Crystal & Symmetry & System & Functional & Remark & Result \\
\hline
Cs₂LaBiSe₄ & P2/m & - & r2SCAN+rVV10 & - & electron band mass 0.37 m_e \\
V₅B₂P & I4/mcm & - & DFT (r2SCAN) & - & main component Vzz of the EFG tensor at B 0.38 ×10²¹ V/m²; B-site field-gradient asymmetry parameter 0.31; B quadrupolar coupling magnitude 0.377 MHz; maximum boron nuclear quadrupole resonance (NQR) frequency 0.192 MHz; main component Vzz of the EFG tensor at P 2.31 ×10²¹ V/m²; P-site field-gradient asymmetry parameter 0.00 \\
K₂TeO₃ & P3̄ & interstitial H, optimal growth conditions for forming the defect & r2SCAN with HSE06 band edges & - & formation energy at the VBM for charge state +1 -1.36 eV; formation energy at the VBM for charge state 0 1.03 eV; formation energy at the VBM for charge state -1 5.13 eV \\
NiZn₂ & P4/mmm & - & DFT (r2SCAN) & - & (ρλ)_max (worst transport axis) 15.2 ×10⁻¹⁶ Ω m² \\
beta-Si₃N₄ & P6₃/m & Ti–P defect pair (Ti_Si–P_Si) & hybrid DFT (HSE06) & some electrons of P_Si–Ti_Si(-4) may be the host's own; P_Si–Ti_Si(-4) may not be converged; some electrons of P_Si(-3) may be the host's own & pairing energy (isolated defects minus complex) for P_Si⁻³ + Ti_Si⁻¹ -> (P_Si–Ti_Si)⁻⁴ -0.92 eV \\
Ta₃W₂Mo & P3m1 & - & PET-MAD-S 1.6 (machine-learned potential) & - & lowest optical phonon frequency at Γ (imaginary shown as negative) 114.9 cm^-1 \\
LiAuF₆ & R3̄ & CB electrons & r2SCAN + SOC & The electrons are so heavy that they may hop rather than move in bands, which the calculation assumes & thermopower S with 1e+18 carriers/cm³ at 600 K -890 μV K⁻¹; thermopower S with 1e+19 carriers/cm³ at 600 K -691 μV K⁻¹; thermopower S with 1e+20 carriers/cm³ at 600 K -493 μV K⁻¹; thermopower S with 1e+21 carriers/cm³ at 600 K -293 μV K⁻¹ \\
MgFeSn₂ & Cmcm & - & DFT (r2SCAN) & - & total DOS at the Fermi energy calculated with SOC 0.48 per eV per atom \\